Calculated properties

Calculations on HfSnS4 [I-4] with PBEsol yield a unit cell volume (12 atoms) of 334.8 Å³.

With r2SCAN, we obtain for Ca2AgGa2 [P4/mbm] a unit cell volume (10 atoms) of 234.4 Å³.

Calculations on V2Ni4Al3Ga3 [I4/mmm] with PBEsol yield a unit cell volume of 297.8 Å³, a number of atoms in the cell of 24 and a volume per atom of 12.41 Å³.

With PBE+D3(BJ), we obtain for WMo2TaSe8 [P-6m2] a unit cell volume of 241.5 Å³ and a number of formula units Z of 1.

Calculations on B3AsSb2 [Cm] with PBEsol yield a unit cell volume (Z = 2) of 198.1 Å³ and a volume per atom of 16.51 Å³.

With r2SCAN, we obtain for ZrFeAl5 [P4/mmm] a unit cell volume of 113.4 Å³ and a number of atoms in the cell of 7.

With r2SCAN, we obtain for Sc5RhIn4 [P4/mmm] a unit cell volume (Z = 1) of 211.9 Å³.

With r2SCAN, we obtain for Sc4AlC2Bi [P-6m2] a unit cell volume of 146.1 Å³, a number of atoms in the cell of 8 and a volume per atom of 18.26 Å³.

With LDA, we obtain for B1 lead selenide a unit cell volume (8 atoms) of 219.0 Å³ and a volume per atom of 27.38 Å³.

Calculations on zinc-blende indium nitride with GFN1-xTB (tight binding) yield a unit cell volume (8 atoms) of 139.3 Å³.

Calculations on Mg5ZnSe6 [C2/m] with MACE-MPA-0 (machine-learned potential) yield a unit cell volume (24 atoms) of 494.1 Å³ and a volume per atom of 20.59 Å³.

Calculations on Ga2AlP3 [P3m1] with PBE yield a unit cell volume of 125.2 Å³, a number of formula units Z of 1 and a volume per atom of 20.87 Å³.